At the r²SCAN+rVV10 level, copper(II) hydrogen selenite (P2₁/c, No. 14) (at 300 K) shows a median group velocity of heat-carrying phonons along the direction of highest thermal conductivity of 1.7 km/s.
According to r²SCAN, KBe₂B₃O₇ (C2/c, No. 15) (at 600 K) has a median heat-carrier speed of 3.0 km/s.